Q: What does r2SCAN give for Tb2SeS2 (space group Immm)?
A: The bulk modulus B is 56 GPa.

Task: estimate the r2SCAN result for the (0 0 1) Ba3RuO6 surface (space group P2_1/c).
Answer: surface formation energy 0.59 J/m^2